Simulation summary

## tetragonal As₄In₂SnZn (I4̄2m)
r2SCAN with spin–orbit coupling results
remark: The undoped crystal's own electrons and holes change the coefficient by 10 μV/K or more up to 10¹⁸ per cm³ at 300 K, up to 10¹⁹ at 600 K and up to 10¹⁹ at 900 K, and the second set's often at heavier doping and lower temperature too. Those values, of which some even have their sign reversed, hang on the gap, and on giving electrons and holes the same relaxation time. r2SCAN usually makes a gap too narrow. HSE06 gives these bands a gap of 0.49 eV
intrinsic Seebeck coefficient at 300 K with DOS scattering: -178 μV/K
intrinsic Seebeck coefficient at 600 K with DOS scattering: -79 μV/K
intrinsic Seebeck coefficient at 900 K with DOS scattering: -55 μV/K

## orthorhombic Ba₂LiSi₃ (Fddd)
HSE06 with spin–orbit coupling results
intrinsic Seebeck coefficient at 300 K with DOS scattering: -384 μV/K
intrinsic Seebeck coefficient at 600 K with DOS scattering: -69 μV/K

## monoclinic AgGa₄InTe₈ (C2)
r2SCAN with spin–orbit coupling results
remark: The undoped crystal's own electrons and holes change the coefficient by 10 μV/K or more up to 10¹⁸ per cm³ at 600 K and up to 10¹⁹ at 900 K, and the second set's often at heavier doping and lower temperature too. Those values, of which some even have their sign reversed, hang on the gap, and on giving electrons and holes the same relaxation time. r2SCAN usually makes a gap too narrow. HSE06 gives these bands a gap of 0.75 eV
intrinsic Seebeck coefficient at 300 K with DOS scattering: -568 μV/K
intrinsic Seebeck coefficient at 600 K with DOS scattering: -349 μV/K
intrinsic Seebeck coefficient at 900 K with DOS scattering: -262 μV/K

## orthorhombic BaCuS₃Sm (Cmcm)
r2SCAN with spin–orbit coupling results
intrinsic Seebeck coefficient at 900 K with DOS scattering: -754 μV/K

## orthorhombic MgSiSr (Pnma)
r2SCAN with spin–orbit coupling results
remark: The undoped crystal's own electrons and holes change the coefficient by 10 μV/K or more up to 10¹⁸ per cm³ at 300 K, up to 10¹⁹ at 600 K and up to 10²⁰ at 900 K, and the second set's often at heavier doping and lower temperature too. Those values, of which some even have their sign reversed, hang on the gap, and on giving electrons and holes the same relaxation time. r2SCAN usually makes a gap too narrow. HSE06 gives these bands a gap of 0.35 eV
intrinsic Seebeck coefficient at 300 K with DOS scattering: -189 μV/K
intrinsic Seebeck coefficient at 600 K with DOS scattering: -154 μV/K
intrinsic Seebeck coefficient at 900 K with DOS scattering: -89 μV/K

## orthorhombic BaIn₂ (Imma)
HSE06 with spin–orbit coupling results
intrinsic Seebeck coefficient at 300 K with DOS scattering: -11 μV/K
intrinsic Seebeck coefficient at 600 K with DOS scattering: -15 μV/K
intrinsic Seebeck coefficient at 900 K with DOS scattering: -11 μV/K

## monoclinic As₄HfPd₄Zr₂ (Pm)
HSE06 with spin–orbit coupling results
intrinsic Seebeck coefficient at 300 K with DOS scattering: 2 μV/K
intrinsic Seebeck coefficient at 600 K with DOS scattering: 5 μV/K
intrinsic Seebeck coefficient at 900 K with DOS scattering: 7 μV/K

## triclinic C₁₁H₉CuIN₃O (P1̄)
r2SCAN with spin–orbit coupling results
remark: The undoped crystal's own electrons and holes change the coefficient by 10 μV/K or more up to 10¹⁹ per cm³ at 900 K, and the second set's often at heavier doping and lower temperature too. Those values, of which some even have their sign reversed, hang on the gap, and on giving electrons and holes the same relaxation time. r2SCAN usually makes a gap too narrow. HSE06 gives these bands a gap of 2.62 eV; The holes are so heavy that they may hop rather than move in bands, which the calculation assumes
intrinsic Seebeck coefficient at 900 K with DOS scattering: -772 μV/K

## monoclinic S₂Te (C2)
HSE06 with spin–orbit coupling results
intrinsic Seebeck coefficient at 900 K with DOS scattering: 269 μV/K

## rhombohedral Al₂CO (R3̄m)
r2SCAN with spin–orbit coupling results
remark: The undoped crystal's own electrons and holes change the coefficient by 10 μV/K or more up to 10¹⁸ per cm³ at 900 K, and the second set's often at heavier doping and lower temperature too. Those values hang on the gap, and on giving electrons and holes the same relaxation time. r2SCAN usually makes a gap too narrow. HSE06 gives these bands a gap of 1.76 eV
intrinsic Seebeck coefficient at 900 K with DOS scattering: -665 μV/K

## rhombohedral Se₂Te (R3̄m)
r2SCAN with spin–orbit coupling results
remark: The undoped crystal's own electrons and holes change the coefficient by 10 μV/K or more up to 10¹⁹ per cm³ at 300 K, up to 10²⁰ at 600 K and up to 10²⁰ at 900 K, and the second set's often at heavier doping and lower temperature too. Those values, of which some even have their sign reversed, hang on the gap, and on giving electrons and holes the same relaxation time. r2SCAN usually makes a gap too narrow. HSE06 gives these bands a gap of 0.21 eV
intrinsic Seebeck coefficient at 300 K with DOS scattering: -139 μV/K
intrinsic Seebeck coefficient at 600 K with DOS scattering: -70 μV/K
intrinsic Seebeck coefficient at 900 K with DOS scattering: -48 μV/K

## tetragonal Cu₂S₄TiZn (I4̄2m)
HSE06 with spin–orbit coupling results
intrinsic Seebeck coefficient at 900 K with DOS scattering: -641 μV/K